Computed values

r2SCAN with HSE06 band edges run on GaSb (110) covered by Cr (remark: this method failed a lab check: a barrier's change between two contacts on one III–V crystal; this method failed a lab check: a barrier's change between two nitrides or other such compounds on Si or Ge) finished: electron barrier = 0.27 eV, hole barrier = 0.27 eV
r2SCAN with HSE06 band edges run on ScB2 on diamond(110) (remark: this method failed its lab check) finished: electron barrier = 4.06 eV, hole barrier = 1.24 eV
r2SCAN+rVV10 with HSE06 band edges run on Ag (111)/TiO2 (101) [I41/amd] Schottky contact (remark: this method failed a lab check: a barrier's change between two metals on one substrate) finished: electron barrier = 0.15 eV, hole barrier = 3.44 eV [measured: Ag on TiO2: Schottky barrier for electrons = 0.9 eV (approximate, after annealing in air at 250 C for 1 h, I-V)]
r2SCAN+rVV10 with HSE06 band edges run on RuAl (100)/LaCuO2 (01-12) Schottky contact (remark: this method failed a lab check: a barrier's change between two metals on one substrate) finished: electron barrier = 2.04 eV, hole barrier = 1.78 eV
r2SCAN with HSE06 band edges run on Si (111) covered by YPt2 (remark: this method failed its lab check) finished: electron barrier = 0.56 eV, hole barrier = 0.56 eV
r2SCAN+rVV10 with HSE06 band edges run on Be (10-11)/InGaP2 (100) [zincblende (110)] Schottky contact, fit 3 (remark: this method failed a lab check: a barrier's change between two metals on one substrate) finished: electron barrier = 0.507 eV, hole barrier = 1.27 eV
r2SCAN+rVV10 with HSE06 band edges run on Sb(0001) on Ti-ended PbTiO3(100) (tetragonal perovskite structure) finished: electron barrier = 1.73 eV
r2SCAN+rVV10 with HSE06 band edges run on Ag(111) on Na2O(111) (antifluorite structure) finished: electron barrier = 2.49 eV